DFT results

According to r2SCAN, VNiB (space group Cmcm) has a mean ε2 over 800–2500 nm (interband only, no Drude term) of 49. At the r2SCAN level, HfPt₂Cu (space group P4/mmm) shows a mean ε2 over 800–2500 nm (interband only, no Drude term) of 9.1.